{"compound": "ZnAuCa2", "space_group": "P2_1/m, #11", "method": "DFT-r2SCAN", "bulk elastic modulus [GPa]": 43}
{"compound": "Cu3AuMg2", "space_group": "R-3m, #166", "method": "DFT-r2SCAN", "ρλ product along [001] [10⁻¹⁶ Ω m²]": 9.332}
{"compound": "Ag2Cs3I", "space_group": "P4/mmm, #123", "system": "-3% axial strain in the [100] direction", "method": "N12-SX", "computed Eg^dir [eV]": 1.279}
{"compound": "InCd2NaO4", "space_group": "I-42m, #121", "method": "DFT-r2SCAN", "computed minimum direct band gap [eV]": 1.02}